Calculated properties

r2SCAN run on Zr3OsCu in Cmcm, 189Os Mössbauer spectrum finished: Os Mössbauer isomer shift with respect to the ¹⁸⁹Ir source = -1.96 mm/s